{"formula": "La3Pt4Sn4", "sg": "Immm", "xc": "r2SCAN meta-GGA", "unscreened plasma energy of the conduction electrons [eV]": 3.50, "lowest principal unscreened plasma frequency [eV]": 2.63, "lowest plasmon frequency [eV]": 11.56, "solar absorptance at zero transmittance [%]": 49, "T_vis of a 10 nm film [%]": 40, "spectral width of the indefinite-permittivity range [eV]": 0.00}
{"formula": "Cu3Au", "sg": "P63/mmc", "xc": "r2SCAN meta-GGA", "unscreened plasma energy of the conduction electrons [eV]": 7.63, "lowest principal unscreened plasma frequency [eV]": 7.17, "−ε′/ε″ (633 nm)": 0.90, "solar absorptance at zero transmittance [%]": 23, "T_vis of a 10 nm film [%]": 32, "spectral width of the indefinite-permittivity range [eV]": 0.00}
{"formula": "Ge1 Ni1 Sr2", "sg": "R3m", "xc": "r2SCAN+rVV10", "unscreened plasma energy of the conduction electrons [eV]": 2.94, "lowest principal unscreened plasma frequency [eV]": 1.03, "lowest plasmon frequency [eV]": 10.77, "−ε′/ε″ (633 nm)": 0.79, "solar absorptance at zero transmittance [%]": 44, "T_vis of a 10 nm film [%]": 55}
{"formula": "ordered Hf₀.₅Ti₀.₅Si₂", "sg": "Amm2", "xc": "r2SCAN meta-GGA", "unscreened plasma energy of the conduction electrons [eV]": 2.91, "lowest principal unscreened plasma frequency [eV]": 1.99, "lowest plasmon frequency [eV]": 19.02, "solar absorptance at zero transmittance [%]": 46, "T_vis of a 10 nm film [%]": 18, "spectral width of the indefinite-permittivity range [eV]": 0.00}
{"formula": "Ca3Mg7Zn2", "sg": "R-3m", "xc": "r2SCAN meta-GGA", "unscreened plasma energy of the conduction electrons [eV]": 4.57, "lowest principal unscreened plasma frequency [eV]": 4.34, "lowest plasmon frequency [eV]": 10.56, "−ε′/ε″ (633 nm)": 1.5, "solar absorptance at zero transmittance [%]": 21, "T_vis of a 10 nm film [%]": 37}
{"formula": "YMgPt2Al2", "sg": "P-3m1", "xc": "r2SCAN meta-GGA", "unscreened plasma energy of the conduction electrons [eV]": 5.84, "lowest principal unscreened plasma frequency [eV]": 5.52, "−ε′/ε″ (633 nm)": 0.55, "solar absorptance at zero transmittance [%]": 35, "T_vis of a 10 nm film [%]": 42}
{"formula": "Ti5Sn2C3", "sg": "R-3m", "xc": "r2SCAN meta-GGA", "unscreened plasma energy of the conduction electrons [eV]": 4.05, "lowest principal unscreened plasma frequency [eV]": 2.45, "lowest plasmon frequency [eV]": 16.21, "solar absorptance at zero transmittance [%]": 47, "T_vis of a 10 nm film [%]": 26, "spectral width of the indefinite-permittivity range [eV]": 0.00}
{"formula": "Ca2 Ga1 Zn1", "sg": "P4/mmm", "xc": "r2SCAN meta-GGA", "unscreened plasma energy of the conduction electrons [eV]": 5.61, "lowest principal unscreened plasma frequency [eV]": 4.96, "lowest plasmon frequency [eV]": 11.36, "−ε′/ε″ (633 nm)": 0.64, "solar absorptance at zero transmittance [%]": 30, "T_vis of a 10 nm film [%]": 38}
{"formula": "Ir3 Si1 Y2", "sg": "R-3m", "xc": "r2SCAN meta-GGA", "unscreened plasma energy of the conduction electrons [eV]": 4.39, "lowest principal unscreened plasma frequency [eV]": 3.78, "lowest plasmon frequency [eV]": 17.90, "solar absorptance at zero transmittance [%]": 40, "T_vis of a 10 nm film [%]": 20, "spectral width of the indefinite-permittivity range [eV]": 0.00}
{"formula": "Cu6 Nb1 S8 Ti1", "sg": "P-4m2", "xc": "r2SCAN meta-GGA", "unscreened plasma energy of the conduction electrons [eV]": 1.58, "lowest plasmon frequency [eV]": 0.66, "photon-energy span of the clear window above the plasmon [eV]": 0.45, "solar absorptance at zero transmittance [%]": 78, "T_vis of a 10 nm film [%]": 78, "spectral width of the indefinite-permittivity range [eV]": 0.00}
{"formula": "Al1 Ca2 Ir2", "sg": "Immm", "xc": "r2SCAN meta-GGA", "unscreened plasma energy of the conduction electrons [eV]": 4.10, "lowest principal unscreened plasma frequency [eV]": 2.80, "lowest plasmon frequency [eV]": 6.43, "−ε′/ε″ (633 nm)": 0.01, "solar absorptance at zero transmittance [%]": 50, "T_vis of a 10 nm film [%]": 34}
{"formula": "Au8 Cu3 In2", "sg": "Cmmm", "xc": "r2SCAN meta-GGA", "unscreened plasma energy of the conduction electrons [eV]": 6.44, "lowest principal unscreened plasma frequency [eV]": 6.22, "−ε′/ε″ (633 nm)": 1.8, "solar absorptance at zero transmittance [%]": 23, "T_vis of a 10 nm film [%]": 38, "spectral width of the indefinite-permittivity range [eV]": 0.00}
{"formula": "Ir1 Mg1 Pd1 Zn1", "sg": "Pmmm", "xc": "r2SCAN meta-GGA", "unscreened plasma energy of the conduction electrons [eV]": 5.71, "lowest principal unscreened plasma frequency [eV]": 4.86, "lowest plasmon frequency [eV]": 15.84, "−ε′/ε″ (633 nm)": 0.21, "solar absorptance at zero transmittance [%]": 39, "T_vis of a 10 nm film [%]": 22}
{"formula": "Bi3 Sb1", "sg": "Pmm2", "xc": "r2SCAN+rVV10", "unscreened plasma energy of the conduction electrons [eV]": 2.22, "lowest principal unscreened plasma frequency [eV]": 1.10, "lowest plasmon frequency [eV]": 5.14, "−ε′/ε″ (633 nm)": 0.41, "solar absorptance at zero transmittance [%]": 25, "T_vis of a 10 nm film [%]": 11}
{"formula": "Ag1 Mg1 Pt1 Sc1", "sg": "F-43m", "xc": "r2SCAN meta-GGA", "unscreened plasma energy of the conduction electrons [eV]": 6.04, "lowest plasmon frequency [eV]": 11.73, "−ε′/ε″ (633 nm)": 0.54, "solar absorptance at zero transmittance [%]": 33, "T_vis of a 10 nm film [%]": 45, "mean imaginary part of the interband dielectric function from 800 to 2500 nm": 31}
{"formula": "Al6 Ni1", "sg": "Cmcm", "xc": "r2SCAN meta-GGA", "unscreened plasma energy of the conduction electrons [eV]": 6.21, "lowest principal unscreened plasma frequency [eV]": 5.26, "lowest plasmon frequency [eV]": 16.77, "−ε′/ε″ (633 nm)": 1.2, "solar absorptance at zero transmittance [%]": 18, "T_vis of a 10 nm film [%]": 13}
{"formula": "Ir3In2S2", "sg": "R-3m", "xc": "r2SCAN meta-GGA", "unscreened plasma energy of the conduction electrons [eV]": 3.08, "lowest principal unscreened plasma frequency [eV]": 2.98, "lowest plasmon frequency [eV]": 21.89, "solar absorptance at zero transmittance [%]": 54, "T_vis of a 10 nm film [%]": 27, "spectral width of the indefinite-permittivity range [eV]": 0.00}
{"formula": "La5 Se4 Sn1", "sg": "I4/m", "xc": "r2SCAN+rVV10", "unscreened plasma energy of the conduction electrons [eV]": 3.86, "lowest principal unscreened plasma frequency [eV]": 3.69, "lowest plasmon frequency [eV]": 11.67, "solar absorptance at zero transmittance [%]": 59, "T_vis of a 10 nm film [%]": 54, "spectral width of the indefinite-permittivity range [eV]": 0.00}
{"formula": "Cr1 Mn2 N1 Sb1", "sg": "P4/mmm", "xc": "r2SCAN meta-GGA", "unscreened plasma energy of the conduction electrons [eV]": 3.20, "lowest principal unscreened plasma frequency [eV]": 1.22, "lowest plasmon frequency [eV]": 14.87, "solar absorptance at zero transmittance [%]": 48, "T_vis of a 10 nm film [%]": 22, "spectral width of the indefinite-permittivity range [eV]": 0.00}
{"formula": "Nb6InGa", "sg": "R-3", "xc": "r2SCAN meta-GGA", "unscreened plasma energy of the conduction electrons [eV]": 3.74, "lowest plasmon frequency [eV]": 19.19, "−ε′/ε″ (633 nm)": 0.09, "solar absorptance at zero transmittance [%]": 37, "T_vis of a 10 nm film [%]": 19, "spectral width of the indefinite-permittivity range [eV]": 0.00}
{"formula": "Ge1 La8 Sb3 Te4", "sg": "R-3m", "xc": "r2SCAN+rVV10", "unscreened plasma energy of the conduction electrons [eV]": 3.49, "lowest plasmon frequency [eV]": 1.05, "photon-energy span of the clear window above the plasmon [eV]": 0.16, "solar absorptance at zero transmittance [%]": 65, "T_vis of a 10 nm film [%]": 47, "spectral width of the indefinite-permittivity range [eV]": 0.00}
{"formula": "Ag1 Au1 Cu4", "sg": "F-43m", "xc": "r2SCAN meta-GGA", "unscreened plasma energy of the conduction electrons [eV]": 6.78, "−ε′/ε″ (633 nm)": 0.57, "solar absorptance at zero transmittance [%]": 26, "T_vis of a 10 nm film [%]": 26, "mean imaginary part of the interband dielectric function from 800 to 2500 nm": 39}
{"formula": "Ba2 In1 Pd3 Sn4", "sg": "P-4m2", "xc": "r2SCAN meta-GGA", "unscreened plasma energy of the conduction electrons [eV]": 4.33, "lowest principal unscreened plasma frequency [eV]": 3.01, "lowest plasmon frequency [eV]": 11.47, "−ε′/ε″ (633 nm)": 0.32, "solar absorptance at zero transmittance [%]": 41, "T_vis of a 10 nm film [%]": 36}
{"formula": "CaSi2", "sg": "I41/amd", "xc": "r2SCAN meta-GGA", "unscreened plasma energy of the conduction electrons [eV]": 4.15, "lowest principal unscreened plasma frequency [eV]": 3.18, "lowest plasmon frequency [eV]": 15.11, "−ε′/ε″ (633 nm)": 0.31, "solar absorptance at zero transmittance [%]": 41, "T_vis of a 10 nm film [%]": 41}